Simulation summary

| formula | space group | system | method | work function [eV] |
|---|---|---|---|---|
| Th2InSb | Fm-3m | (331) surface | r²SCAN+rVV10 | 3.8 |